Simulation summary

When rock-salt NaF (Fm-3m) is calculated with DFT-PBEsol, the cell volume is 100.3 Å³ and the number of formula units Z is 4.
When Ga₅AlP₃Sb₃ (P3m1) is calculated with DFT-PBEsol, the cell volume is 290.5 Å³ and the number of atoms in the cell is 12.
We ran rVV10 on skippenite (Bi₂Se₂Te) (R3̄m) and found that its cell volume (hexagonal axes) is 478.1 Å³ and its number of formula units Z is 3.
When cubic GeSe is calculated with DFT-r2SCAN, the cell volume (Z = 4) is 177.4 Å³.
When CaHg₂As₂ (I4/mmm) is calculated with DFT (LDA) (remark: doubtful: it relaxed to a cell whose proportions differ from the given one's by over 8%), the cell volume is 228.5 Å³ and the number of atoms in the cell is 10.
We ran DFT-PBEsol on GeSn₅C₂ (R3m) and found that its cell volume (hexagonal axes) is 520.7 Å³ and its number of atoms in the cell is 24.
When In₃GaSbP₃ (R3m) is calculated with PET-OMAD-S (machine-learned potential), the cell volume (hexagonal axes) is 625.6 Å³ and the number of formula units Z is 3.
When Mg3CdO4 (P-43m) is calculated with DFT-PBEsol, the cell volume is 103.2 Å³, the number of formula units Z is 1 and the volume per atom is 12.90 Å³.
When CaCu5-type YCo₅ is calculated with DFT-r2SCAN, the cell volume is 82.62 Å³, the number of atoms in the cell is 6 and the volume per atom is 13.77 Å³.
We ran r2SCAN+rVV10 on TaPd (P4/nmm) and found that its cell volume is 65.30 Å³, its number of atoms in the cell is 4 and its volume per atom is 16.32 Å³.
When MgZnO₂ (P4/mmm) is calculated with DFT-PBE, the cell volume is 39.65 Å³ and the number of formula units Z is 1.
We ran r2SCAN+rVV10 on CuMgScS₃ (P6₃mc) and found that its cell volume (12 atoms) is 216.5 Å³.
We ran PET-OMat-S (machine-learned potential) on WRuAl (P6̄2m) and found that its cell volume (Z = 3) is 134.4 Å³.
We ran r2SCAN+rVV10 on HgCl2 (Cmc21) and found that its cell volume is 329.8 Å³ and its number of formula units Z is 4.
When TaNbC₂ (P4/mmm) is calculated with AM05, the cell volume is 43.79 Å³, the number of formula units Z is 1 and the volume per atom is 10.95 Å³.
We ran r2SCAN+U on Ba₇SrCr₈F₄₀ (P1) and found that its cell volume (56 atoms) is 774.5 Å³ and its volume per atom is 13.83 Å³.
We ran DFT-PBE on Sr₂PdO₃ (Immm) and found that its cell volume (Z = 2) is 186.3 Å³.
When Ba₂UCuS₆ (Fm3̄m) is calculated with DFT-r2SCAN, the cell volume (Z = 4) is 964.2 Å³ and the volume per atom is 24.11 Å³.
We ran SevenNet-0 (machine-learned potential) on Co5Ni (P4/mmm) and found that its cell volume is 65.06 Å³ and its number of atoms in the cell is 6.
When Pb₃SSe₂ (C2/m) is calculated with DFT-HSE06, the cell volume is 341.0 Å³, the number of formula units Z is 2 and the volume per atom is 28.41 Å³.
When Nb₂TaN₃ (P6̄m2) is calculated with DFT-r2SCAN, the cell volume is 130.2 Å³ and the number of formula units Z is 2.
When Mg2Pd10AlGa3 (Amm2) is calculated with SG4, the cell volume is 466.3 Å³ and the number of atoms in the cell is 32.
We ran PBE+U on ScAg₂FeF₇ (Imma) and found that its cell volume is 660.9 Å³, its number of atoms in the cell is 44 and its volume per atom is 15.02 Å³.
We ran OFR2 on ZnInCd3 (Cm) and found that its cell volume (Z = 2) is 223.5 Å³.
We ran DFT-r2SCAN on Sc₂CAs (P6₃/mmc) and found that its cell volume is 130.2 Å³ and its number of formula units Z is 2.
When La2CuAu3Ga4 (P-4m2) is calculated with DFT-r2SCAN, the cell volume is 202.9 Å³ and the number of formula units Z is 1.
When Ba2Ag2Sn (C2/c) is calculated with DFT-r2SCAN, the cell volume (20 atoms) is 618.6 Å³.
When Ta12SnSe3 (P4mm) is calculated with r2SCAN+rVV10, the cell volume (Z = 1) is 297.8 Å³.
When SiSe₂ (I4̄2d) is calculated with DFT-PBE, the cell volume (12 atoms) is 330.0 Å³.
When HfNb5S8 (Pm) is calculated with DFT-r2SCAN, the cell volume is 279.0 Å³ and the number of formula units Z is 1.
When TbAl₄ (Imma) is calculated with DFT-PBEsol, the cell volume (20 atoms) is 368.5 Å³.
We ran DFT-r2SCAN on TaNb₂Au (Ama2) and found that its cell volume (Z = 4) is 283.7 Å³.